1. ZrSnF6 in P2/c, S on F's site, site 4g at 0.24 0.31 0.42: r2SCAN+rVV10 with HSE06 band edges (remark: further charges may be stable) emission width at 300 K (electron capture at charge 0) 0.69 eV
2. fergusonite LaNbO4, cerium on the lanthanum site (Ce_La): r2SCAN with HSE06 band edges emission width at 300 K (hole capture at charge 0) 0.56 eV
3. 3C-SiC in F-43m, Mo on Si's site: DD-RSH-CAM emission width at 300 K (hole capture at charge 0) 0.42 eV
4. orthorhombic SiSe2, phosphorus on the silicon site (P_Si): hybrid DFT (HSE06) emission width at 300 K (hole capture at charge 0) 0.38 eV
5. ordered Mg0.5Zn0.5Te in P-4m2, magnesium monovacancy (V_Mg): r2SCAN+rVV10 with HSE06 band edges (remark: further charges may be stable) emission width at 300 K (electron capture at charge -1) 0.32 eV
6. F5 Hf1 Rb1 in Cmce, barium on the rubidium site (Ba_Rb): r2SCAN with HSE06 band edges (remark: further charges may be stable) emission width at 300 K (hole capture at charge 0) 0.78 eV
7. ferroelectric orthorhombic HfO2, cerium on the hafnium site (Ce_Hf): r2SCAN with HSE06 band edges (remark: further charges may be stable) emission width at 300 K (hole capture at charge -1) 0.65 eV
8. Sr2SmSbO6 in P21/c, Li on Sr's site: r2SCAN with HSE06 band edges emission width at 300 K (electron capture at charge 0) 0.70 eV